KCdBr3 [R3c] by DFT (r2SCAN) => unit-cell volume (hexagonal axes, Z = 6) 956.7 Å³, volume per atom 31.89 Å³
monoclinic CuBSSe [No. 9] by DFT (PBEsol) => unit-cell volume (Z = 4) 241.3 Å³, volume per atom 15.08 Å³
monoclinic Mg4InGaSb2N8 [No. 6] by DFT (PBEsol) => unit-cell volume 214.3 Å³, number of atoms in the cell 16
LaTa2Ir2 [I4/mmm] by DFT (r2SCAN) => unit-cell volume (Z = 2) 212.3 Å³
rhombohedral ZrTi6Nb [No. 160] by DFT (r2SCAN) => unit-cell volume (hexagonal axes, Z = 3) 442.6 Å³
orthorhombic InAlS3 [No. 36] by r2SCAN+rVV10 => unit-cell volume (20 atoms) 445.2 Å³
tetragonal niobium oxide arsenate (NbAsO5) [No. 129] by DFT (PBEsol) => unit-cell volume 181.8 Å³, number of formula units Z 2
monoclinic CaHf2N2 [No. 12] by DFT (r2SCAN) => unit-cell volume 605.2 Å³, number of formula units Z 8
cubic TiFe2Ir [No. 216] by DFT (r2SCAN) => unit-cell volume 214.2 Å³, number of formula units Z 4
GaAsO4 [Cmcm] by hybrid DFT (HSE06) => unit-cell volume (24 atoms) 270.5 Å³
trigonal CaGaGeH [No. 156] by DFT-LDA => unit-cell volume (4 atoms) 65.71 Å³
orthorhombic In2GaP2As [No. 44] by PET-OMAD-S+D3(BJ) (machine-learned potential) => unit-cell volume 285.0 Å³, number of atoms in the cell 12, volume per atom 23.75 Å³